First-principles data

## MgGe4Se2 [R-3m]
HSE06+D3 results
calculated min. direct gap: 0.87 eV
density ρ: 4.98 g/cc
formation energy with respect to competing phases: 17 meV/atom

## Rb2WS4 [Pnma]
r2SCAN+rVV10 shifted to the HSE06 gap results
threshold energy for direct absorption of 1 per micrometer: 2.90 eV
calculated absorption edge offset above E_g: 0.14 eV
threshold energy for direct absorption of 10 per micrometer: 3.15 eV
α_direct at λ = 589 nm: 0.00 per μm
η_max of an ideal 0.5 μm thick solar cell (direct transitions only): 5.8 %

## cadmium sulfide (CdS) [Pmmn], (010)-oriented surface, 19.1 Å film
SevenNet-0 (machine-learned potential) results
γ_surf: 0.22 J m-2

## Sr6N3H2I [P-3m1]
DFT (r2SCAN) results
Sr–N nearest-neighbor distance: 2.61 Å
Sr–H nearest-neighbor distance: 2.86 Å
Sr–I nearest-neighbor distance: 3.44 Å

## Fe5O8 (iron oxide) [C2/m], (111)-oriented surface, top layer O, then Fe2O2, O and Fe
DFT (r2SCAN) results
γ_surf: 0.86 J m-2

## KNa2InCl4 (potassium sodium indium chloride) [P2/m]
r2SCAN+rVV10 results
magnitude of e²qQ/h at the In site: 33.4 MHz
highest pure quadrupole resonance frequency of indium: 5.51 MHz

## Pd3Al2 intermetallic [I4/mmm]
DFT (r2SCAN) results
atomic volume: 14.3 A^3/atom

## MnPtZn2 intermetallic [I4/mmm]
DFT (r2SCAN) results
relative change in magnetic moment per unit volumetric strain, (dM/M)/(dV/V): 0.42
bulk modulus: 144 GPa

## Cs2PdI2Br4 [I4/mmm]
r2SCAN+rVV10 results
11 component of the elastic stiffness tensor in Voigt notation: 25.7 GPa
12 component of the elastic stiffness tensor in Voigt notation: 20.7 GPa
13 component of the elastic stiffness tensor in Voigt notation: 5.7 GPa
33 component of the elastic stiffness tensor in Voigt notation: 50.9 GPa
44 component of the elastic stiffness tensor in Voigt notation: 5.6 GPa
66 component of the elastic stiffness tensor in Voigt notation: 18.8 GPa

## TlSbO3 [P6322]
r2SCAN+rVV10 results
ΔE_f: -1.43 eV per atom

## MgCd2S2Te [P3m1], +1.5% biaxial strain in the (0001) plane
hybrid DFT (HSE06) results
calculated smallest direct gap: 1.101 eV
E(ε) − E(0): 3.415 meV/atom
average of the two in-plane principal stresses (tension taken as positive): 1.298 GPa

## Cd4TeSe2S [I-42m]
r2SCAN+rVV10 results
ΔE_f: -0.68 eV per atom